Simulation summary

1. NaCuZnTe2 (I-4m2, #119): r2SCAN+rVV10 unit cell volume 247.8 Å³, number of formula units Z 2, volume per atom 24.78 Å³
2. CrSe7F48 (R-3, #148): HSE06+D3 unit cell volume (hexagonal axes, 168 atoms) 2446 Å³, volume per atom 14.56 Å³
3. SrAgSeF (P4/nmm, #129): PET-OMAD-S+D3(BJ) (machine-learned potential) unit cell volume 148.5 Å³, number of formula units Z 2
4. CoAuSn (I4/mmm, #139): r²SCAN unit cell volume 204.7 Å³, number of atoms in the cell 12
5. cesium monoantimonide (P63/mmc, #194): GGA-PBEsol unit cell volume (Z = 2) 271.9 Å³
6. Cr(BF4)F2 (P21/m, #11): r2SCAN+U unit cell volume 216.0 Å³, number of formula units Z 2
7. RbB5C (I4/mmm, #139): r²SCAN unit cell volume (Z = 4) 291.2 Å³
8. YSc2Al3N6 (Cm, #8): PET-OMat-S (machine-learned potential) unit cell volume 255.6 Å³, number of formula units Z 2
9. AlB2N2Sb (Imm2, #44): r²SCAN unit cell volume (Z = 2) 189.9 Å³, volume per atom 15.83 Å³
10. rock-salt SnSe (Fm-3m): GGA-PBEsol unit cell volume (8 atoms) 210.4 Å³, volume per atom 26.29 Å³
11. rock-salt EuS (Fm-3m): HSE unit cell volume (8 atoms) 213.2 Å³
12. Ca5Pd4Au (P4/mmm, #123): r²SCAN unit cell volume 219.1 Å³, number of formula units Z 1
13. MgTaGe (P4/nmm, #129): r²SCAN unit cell volume 111.4 Å³, number of formula units Z 2
14. NiIn5 (I4/mcm, #140): GGA-PBEsol unit cell volume 520.0 Å³, number of formula units Z 4, volume per atom 21.67 Å³
15. tausonite (strontium titanium trioxide): r²SCAN unit cell volume 59.64 Å³, number of atoms in the cell 5
16. LiTaRuSn (F-43m): r²SCAN unit cell volume (Z = 4) 249.7 Å³
17. Pt2AuZn3 (P4/mmm): r2SCAN+D3(BJ)-ATM unit cell volume 87.42 Å³, number of formula units Z 1
18. VNb2Rh3 (P4/mmm): GGA-PBEsol unit cell volume (Z = 1) 87.61 Å³, volume per atom 14.60 Å³
19. Mg2Zn2Si5P7 (P2): r²SCAN unit cell volume (Z = 1) 323.4 Å³
20. LiGdSiO4 (Pnma): r²SCAN unit cell volume 341.9 Å³, number of formula units Z 4, volume per atom 12.21 Å³
21. CoO(OH) (Pmn21): r²SCAN unit cell volume 54.64 Å³, number of formula units Z 2
22. NpCoGa5 (P4/mmm, #123): GGA-PBEsol unit cell volume (Z = 1) 115.8 Å³, volume per atom 16.54 Å³
23. CsSrTeF (P4/nmm): r²SCAN unit cell volume 255.1 Å³, number of formula units Z 2, volume per atom 31.89 Å³
24. TaCoNi2 (Cmcm, #63): r²SCAN unit cell volume (Z = 4) 190.6 Å³
25. SiO2 (P6422): GGA-PBEsol unit cell volume 126.2 Å³, number of formula units Z 3
26. Hg2Cd (I4/mmm): r2SCAN+rVV10 unit cell volume (6 atoms) 137.0 Å³
27. Tb3VPdC (P21): GGA-PBE unit cell volume (24 atoms) 502.6 Å³
28. Zr3N (P6322, #182): r²SCAN unit cell volume 146.5 Å³, number of formula units Z 2
29. dibismuth triselenide (Cm, #8): GFN1-xTB (tight binding) unit cell volume (Z = 2) 258.4 Å³, volume per atom 25.84 Å³
30. Ag4PbSiS6 (Cm, #8): DFT-LDA unit cell volume (Z = 2) 522.1 Å³, volume per atom 21.75 Å³
31. ordered Al0.75In0.25As (P-43m, #215): GGA-PBE unit cell volume (8 atoms) 198.7 Å³, volume per atom 24.84 Å³
32. AlTiCl6 (P-31m): r2SCAN+U+rVV10 unit cell volume 193.6 Å³, number of atoms in the cell 8